Computed values

With HSE06+D3, we obtain for Sr2Nb2O7 (Cmc21) a formation energy of -3.07 eV/atom.

With DFT-HSE06, we obtain for HgI2 (mercuric iodide) (P4_2/nmc) a theoretical layer band gap of 2.87 eV.

Calculations on LaYRu (I4mm) with r²SCAN+rVV10 yield an electrons per atom (filled shells, Ru 4d) of 7.4 and a band centre from the Fermi level (filled shells, Ru 4d) of -2.02 eV.

With DFT-r2SCAN, we obtain for Hf5N4 (R-3m) a formation energy of -1.68 eV/atom.

With DFT-r2SCAN, we obtain for the (10-10) face of LiInSe2 (lithium indium diselenide) (R-3m) (5.6 Å film) (remark: doubtful: it includes the strain energy of another functional's geometry) a surface energy of 0.64 J/m2.

Calculations on the interface of Si with Si0.875Sn0.125 on Si(001) with HSE06 with spin–orbit coupling yield a theoretical first layer's gap of 1.12 eV and a theoretical second layer's gap of 0.600 eV.

Calculations on YMgZn (P63/mmc) with DFT-r2SCAN yield a reflectance (450 nm) of 49 %, a reflectance (550 nm) of 50 %, a reflectance (633 nm) of 49 % and a reflectance (650 nm) of 48 %.

Calculations on Nb14MoIr (P4/mmm) with DFT-r2SCAN yield an electrons per atom (filled shells, Nb 4d) of 4.2, a band centre from the Fermi level (filled shells, Nb 4d) of -1.77 eV, an electrons per atom (filled shells, Mo 4d) of 5.2, a band centre from the Fermi level (filled shells, Mo 4d) of -1.94 eV, an electrons per atom (filled shells, Ir 5d) of 7.8 and a band centre from the Fermi level (filled shells, Ir 5d) of -3.39 eV.

With DFT-r2SCAN, we obtain for MgSi23 (Pm-3n) a states at the Fermi level of 0.055 per eV per atom.

With r²SCAN with HSE06 band edges, we obtain for Si on Al's site in CuZn2AlSe4 (I-42m) (remark: further charges may be stable) a transition level above valence band (+1/-1) of 2.04 eV and a transition level below conduction band (+1/-1) of 0.20 eV.

With DFT-HSE06, we obtain for La2ZnCoO6 (R-3) an electronic permittivity of 6.09, a refractive index of 2.47, a birefringence of 0.026, a reflectance below the gap of 0.179 and an electronic polarisability of 17.4 Å³ per formula unit.

With HISS, we obtain for Pb2CdSnTe4 (R3m) (+2% uniaxial strain along [0001]) a theoretical smallest direct gap of 1.323 eV, an energy relative to the unstrained cell of 0.884 meV/atom and a uniaxial stress, positive in tension of 0.437 GPa.

With DFT-r2SCAN, we obtain for Zn2TeF8 (C2/m) an energy above hull of 130 meV/atom, a cohesive energy of 3.41 eV/atom, a density of 4.73 g/cm³ and a formation energy with spin-orbit coupling of -2.289 eV/atom.

With DFT (LDA), we obtain for tetradymite-type Hf2PTe2 a formation energy of -1.08 eV/atom.

Calculations on hexagonal GST (P-3m1) with r²SCAN with spin–orbit coupling (remark: The undoped crystal's own electrons and holes change the coefficient by 10 μV/K or more up to 10¹⁸ per cm³ at 300 K, up to 10¹⁹ at 600 K and up to 10²⁰ at 900 K, and the second set's often at heavier doping and lower temperature too. Those values hang on the gap, and on giving electrons and holes the same relaxation time. r2SCAN usually makes a gap too narrow. HSE06 gives these bands a gap of 0.25 eV) yield a undoped Seebeck coefficient (c, 600 K) of 253 μV/K.

With DFT-r2SCAN, we obtain for PdPtCuAg (R3m) a colour CIELAB (L*) of 82, a colour CIELAB (a*) of 0.00, a colour CIELAB (b*) of 3 and a colour CIELAB (C*) of 3.

With DFT-r2SCAN, we obtain for SrCo3Ga2 (P6/mmm) a quadrupole coupling size (Co) of 39.3 MHz, a highest NQR line (Co) of 8.29 MHz, a field gradient Vzz (Ga) of -5.63 ×10²¹ V/m², a field gradient's asymmetry (Ga) of 0.00, a quadrupole coupling size (Ga) of 23.3 MHz and a highest NQR line (Ga) of 11.6 MHz.

Calculations on a-AlYSiOxNy (Al:Y:Si = 45:37:18, O:N = 69:31) with r²SCAN+rVV10 (remark: a learned potential made the glass) yield a density of 3.944 g/cm³, a Young's modulus of 131.942 GPa, a mean coordination of the cations of 4.889, a mean bond length of 2.044 Å and a formation energy of -2.786 eV/atom.

Calculations on GaSb (gallium antimonide) (R-3m) with r²SCAN+rVV10 yield a mean Bader charge (Ga) of 0.26 e and a mean Bader charge (Sb) of -0.26 e.

With DFT-r2SCAN, we obtain for Sr18NiTi6Ge2O36 (Fmmm) a static dielectric constant of 40.7.

With r²SCAN+rVV10, we obtain for CaTcCl6 (C2/m) an electron effective mass of 8.50 m_e.

Calculations on electrons trapped by the film itself in a-La–O (40 at.% La and 60 at.% O) with DFT-HSE06 (remark: this method missed its lab check; a learned potential made the glass; only 2 of 6 sites gave a value) yield a standard deviation over sites of the vertical level above valence band (charge -1 to -2) of 0.07 eV.

With vdW-DF3-opt2, we obtain for CaAuCd3 (I4mm) a density of states within about 0.2 eV of the Fermi level of 0.469 states/eV per atom.

With HSE06 with spin–orbit coupling, we obtain for the interface of In0.9375Al0.0625As with In0.75Ga0.25As on GaSb(001) an electron barrier from the first layer into the second of -0.079 eV, a hole barrier from the first layer into the second of -0.086 eV, a theoretical first layer's gap of 0.359 eV and a theoretical second layer's gap of 0.194 eV.

Calculations on the W_{Hf} defect in Hf2ZrTiN4 (R-3m) (1 in 8) with r²SCAN+D3(BJ)-ATM yield a density of states within about 0.4 eV of the Fermi level of 0.336 states/eV per atom.

Calculations on HgZnS2 (P-4m2) (at 300 K) with DFT-r2SCAN yield a median free path (heat carriers) of 10 nm, a median speed (heat carriers) of 1.9 km/s and a median lifetime (heat carriers) of 5.2 ps.

With DFT-HSE06, we obtain for Zr vacancy in La2Zr2O7 (Fd-3m) a transition level above valence band (+4/+3) of 0.77 eV, a transition level below conduction band (+4/+3) of 4.83 eV, a transition level above valence band (+3/+1) of 1.50 eV and a transition level below conduction band (+3/+1) of 4.10 eV.

With DFT-HSE06, we obtain for CuAgCoBr4 (I-4) (+3% uniaxial strain along [110]) a theoretical band gap of 3.08 eV.

With r²SCAN+rVV10, we obtain for Pb2TeBrCl (C2/m) a mean distance from Br to its 3 nearest neighbours of 3.050 Å and a mean distance from Cl to its 3 nearest neighbours of 2.922 Å.

Calculations on BaCu2GeS3Se (P1) with rVV10 yield a theoretical band gap of 0.83 eV.

With r²SCAN+rVV10 with HSE06 band edges, we obtain for the antifluorite Be2C(111)/cubic InP(111)B interface a valence offset (film less substrate) of 0.45 eV and a conduction offset (film less substrate) of 0.98 eV.

With r²SCAN+rVV10, we obtain for Cs3Tl2Br7 (I4/mmm) a unscreened plasma energy of free electrons of 2.27 eV, a least unscreened plasma energy over polarisations of 0.07 eV, a lowest plasmon of 1.38 eV, an interband onset of 2.06 eV, a width of clear window above plasmon of 0.69 eV and a sunlight absorbed by an opaque piece of 74 %.